{"formula": "magnesium scandium oxide (MgSc2O4)", "sg": "#227", "case": "at 300 kelvin", "xc": "r²SCAN", "frequency below which heat is carried in 100 nm grains (50%) [cm-1]": 123, "frequency below which heat is carried in 100 nm grains (90%) [cm-1]": 326}
{"formula": "strontium gallium aluminum telluride (SrGaAlTe4)", "sg": "#125", "case": "at 600 kelvin", "xc": "r2SCAN+rVV10", "frequency below which heat is carried in 100 nm grains (50%) [cm-1]": 36, "frequency below which heat is carried in 100 nm grains (90%) [cm-1]": 88}
{"formula": "monoclinic CoGe", "case": "at 600 kelvin", "xc": "r²SCAN", "frequency below which heat is carried in 100 nm grains (50%) [cm-1]": 79, "frequency below which heat is carried in 100 nm grains (90%) [cm-1]": 215}
{"formula": "La(CN2)Cl", "sg": "P21/m", "case": "at 300 K", "xc": "r²SCAN", "frequency below which heat is carried in 100 nm grains (50%) [cm-1]": 76, "frequency below which heat is carried in 100 nm grains (90%) [cm-1]": 181}